DFT results

crystal  symmetry  theory  cell volume (hexagonal axes, 39 atoms) [Å³]
Mg₃(PO₄)₂  R3̄m  DFT-r2SCAN  380.6